DFT results

Crystal	Symmetry	System	Theory	Remark	Result
BaZnTiSe4	P4/nbm	electrons	r2SCAN + spin-orbit coupling	-	highest power factor over relaxation time (300 K) 13 ×10¹⁰ W/(m K² s); highest power factor over relaxation time (600 K) 28 ×10¹⁰ W/(m K² s); highest power factor over relaxation time (900 K) 36 ×10¹⁰ W/(m K² s)
elpasolite YNaRb2F6	No. 225	mobile holes (h⁺)	r2SCAN + spin-orbit coupling	The holes are so heavy that they may hop rather than move in bands, which the calculation assumes	highest power factor over relaxation time (300 K) 27 ×10¹⁰ W/(m K² s); highest power factor over relaxation time (600 K) 27 ×10¹⁰ W/(m K² s); highest power factor over relaxation time (900 K) 25 ×10¹⁰ W/(m K² s)
marcasite-type RuP2	No. 58	mobile holes (h⁺)	HSE06 + spin-orbit coupling	-	highest power factor over relaxation time (300 K) 16 ×10¹⁰ W/(m K² s); highest power factor over relaxation time (600 K) 51 ×10¹⁰ W/(m K² s); highest power factor over relaxation time (900 K) 100 ×10¹⁰ W/(m K² s)
MoYN3	No. 15	electrons in the conduction band	r2SCAN + spin-orbit coupling	-	highest power factor over relaxation time (300 K) 14 ×10¹⁰ W/(m K² s); highest power factor over relaxation time (600 K) 24 ×10¹⁰ W/(m K² s); highest power factor over relaxation time (900 K) 28 ×10¹⁰ W/(m K² s)
TiK2O3	No. 63	electrons in the conduction band	HSE06 + spin-orbit coupling	-	highest power factor over relaxation time (300 K) 7.5 ×10¹⁰ W/(m K² s); highest power factor over relaxation time (600 K) 18 ×10¹⁰ W/(m K² s); highest power factor over relaxation time (900 K) 24 ×10¹⁰ W/(m K² s)
PKU-5 (Al4B6O15)	-	electrons	HSE06 + spin-orbit coupling	-	highest power factor over relaxation time (300 K) 3.2 ×10¹⁰ W/(m K² s); highest power factor over relaxation time (600 K) 8.6 ×10¹⁰ W/(m K² s); highest power factor over relaxation time (900 K) 15 ×10¹⁰ W/(m K² s)
BeCdTe2	No. 122	electrons in the conduction band	r2SCAN + spin-orbit coupling	-	highest power factor over relaxation time (300 K) 17 ×10¹⁰ W/(m K² s); highest power factor over relaxation time (600 K) 53 ×10¹⁰ W/(m K² s); highest power factor over relaxation time (900 K) 96 ×10¹⁰ W/(m K² s)
Mo2InCuO8	No. 15	electrons in the conduction band	r2SCAN + spin-orbit coupling	The undoped crystal's own electrons and holes change the coefficient by 10 μV/K or more up to 10¹⁹ per cm³ at 600 K and up to 10²⁰ at 900 K, and the second set's often at heavier doping and lower temperature too. Those values hang on the gap, and on giving electrons and holes the same relaxation time. r2SCAN usually makes a gap too narrow. HSE06 gives these bands a gap of 1.18 eV	highest power factor over relaxation time (300 K) 12 ×10¹⁰ W/(m K² s); highest power factor over relaxation time (600 K) 22 ×10¹⁰ W/(m K² s); highest power factor over relaxation time (900 K) 26 ×10¹⁰ W/(m K² s)
MgCaBaAs2	No. 36	mobile holes (h⁺)	HSE06 + spin-orbit coupling	-	highest power factor over relaxation time (300 K) 3.5 ×10¹⁰ W/(m K² s); highest power factor over relaxation time (600 K) 10 ×10¹⁰ W/(m K² s); highest power factor over relaxation time (900 K) 19 ×10¹⁰ W/(m K² s)
Bi2MgSr2	No. 36	electrons in the conduction band	HSE06 + spin-orbit coupling	-	highest power factor over relaxation time (with a coefficient of at least 100 microvolt per K, 300 K) 3.5 ×10¹⁰ W/(m K² s); highest power factor over relaxation time (with a coefficient of at least 100 microvolt per K, 900 K) 18 ×10¹⁰ W/(m K² s)
Ag2SiS3	No. 9	electrons in the conduction band	r2SCAN + spin-orbit coupling	-	highest power factor over relaxation time (300 K) 2.0 ×10¹⁰ W/(m K² s); highest power factor over relaxation time (600 K) 5.3 ×10¹⁰ W/(m K² s); highest power factor over relaxation time (900 K) 9.3 ×10¹⁰ W/(m K² s)
pre-perovskite TiPbO3	-	electrons in the conduction band	r2SCAN + spin-orbit coupling	-	highest power factor over relaxation time (300 K) 4.8 ×10¹⁰ W/(m K² s); highest power factor over relaxation time (600 K) 10 ×10¹⁰ W/(m K² s); highest power factor over relaxation time (900 K) 13 ×10¹⁰ W/(m K² s)
GaNH3F3	No. 39	mobile holes (h⁺)	r2SCAN + spin-orbit coupling	The holes are so heavy that they may hop rather than move in bands, which the calculation assumes	highest power factor over relaxation time (300 K) 19 ×10¹⁰ W/(m K² s); highest power factor over relaxation time (600 K) 20 ×10¹⁰ W/(m K² s); highest power factor over relaxation time (900 K) 20 ×10¹⁰ W/(m K² s)
Zn2Na2Si2O7	No. 40	electrons in the conduction band	r2SCAN + spin-orbit coupling	-	highest power factor over relaxation time (300 K) 2.8 ×10¹⁰ W/(m K² s); highest power factor over relaxation time (600 K) 7.9 ×10¹⁰ W/(m K² s); highest power factor over relaxation time (900 K) 14 ×10¹⁰ W/(m K² s)
Ag2SiSe3	P21/c	electrons	HSE06 + spin-orbit coupling	-	highest power factor over relaxation time (with a coefficient of at least 100 microvolt per K, 900 K) 8.9 ×10¹⁰ W/(m K² s)
Te2Se	P63mc	holes	r2SCAN + spin-orbit coupling	The undoped crystal's own electrons and holes change the coefficient by 10 μV/K or more up to 10¹⁹ per cm³ at 600 K and up to 10²⁰ at 900 K, and the second set's often at heavier doping and lower temperature too. Those values, of which some even have their sign reversed, hang on the gap, and on giving electrons and holes the same relaxation time. r2SCAN usually makes a gap too narrow. HSE06 gives these bands a gap of 0.41 eV	highest power factor over relaxation time (300 K) 40 ×10¹⁰ W/(m K² s); highest power factor over relaxation time (600 K) 73 ×10¹⁰ W/(m K² s); highest power factor over relaxation time (900 K) 94 ×10¹⁰ W/(m K² s)